DFT results

IrRhFeSc (space group F-43m) was studied in DFT (r2SCAN), where its plasma frequency equals 3.70 eV, its root-mean-square Fermi velocity equals 4.64 ×10⁵ m/s, its product of electrical resistivity ρ and carrier mean free path λ equals 20.7 ×10⁻¹⁶ Ω m² and its charge-current spin polarization P_j equals 49 %. NiLaCa2Sr (space group P4/mmm) was studied in LDA+SOC, where its electronic density of states near the Fermi level (within about 0.2 eV) equals 0.828 states/eV per atom. The Al_Ni (q = 0) defect in Al4CuNi2Co (space group R-3m) (32-atom supercell, elemental reference states) was studied in SevenNet-l3i5 (machine-learned potential), where its E_form equals 1.80 eV. C10H10N8 (space group P21/c) was studied in r²SCAN+rVV10, where its elastic shear modulus equals 9.4 GPa, its Young's modulus (Y) equals 23.8 GPa, its Poisson's coefficient ν equals 0.26, its theoretical density equals 1.57 g/cm3, its K equals 15.1 GPa and its A_U equals 1.8. Hf6PdGe2 (space group P-62m) was studied in DFT (r2SCAN), where its reflectance (λ = 450 nm) equals 49 %, its reflectance (λ = 550 nm) equals 52 %, its reflectance (λ = 633 nm) equals 58 % and its reflectance (λ = 650 nm) equals 58 %. ordered Ba0.5Sr0.5FeC3 (space group Fm-3m) (using the BaSrFe2O6 cell parameters) was studied in WC, where its total magnetic moment per atom equals 0.43 μ_B/atom. RhScBaO6 (space group P-31c) (biaxial ε_∥ = -3%, (0001) plane) was studied in PET-OMat-S (machine-learned potential), where its E(ε) − E(0) equals 14.38 meV/atom and its average in-plane stress (σ_xx + σ_yy)/2 (tensile > 0) equals -4.908 GPa. SnSc4 (space group Imma) was studied in DFT (r2SCAN), where its density of states at the Fermi energy including spin-orbit interaction equals 0.77 per eV per atom. Within DFT (r2SCAN), RuBeGe (space group P4/nmm) is found to have a formation energy per atom of -0.17 eV/atom. Within hybrid DFT (HSE06), a (010)-oriented surface of ordered Hg0.4Zn0.6Se0.8Te0.2 (space group Imm2) (4.2 Å thick) is found to have a theoretical E_g (direct) of 1.758 eV. Within r²SCAN+U, CeLiFr2Br6 (space group Fm-3m) is found to have an effective mass of electrons of 46.00 m_0. Within hybrid DFT (HSE06), Cl migration by the interstitial mechanism in ZnS (zinc-blende, charge -1) (remark: r2SCAN's value in the smaller cell, where this and the later corrections are taken, differs from the larger cell's by 0.23 eV; this method missed its lab check) is found to have a migration energy barrier for 3D percolation of 0.41 eV.